Computed values

Compound  lab value  Theory  Remark  Electron barrier [eV]  Hole barrier [eV]
film of In on GaSb (110)  In on GaSb: Schottky barrier for electrons = 0.6 eV (300 K, n-type, highest reported value)  r²SCAN with HSE06 band edges  this method failed a lab check: a barrier's change between two contacts on one III–V crystal; this method failed a lab check: a barrier's change between two nitrides or other such compounds on Si or Ge  0.49  0.04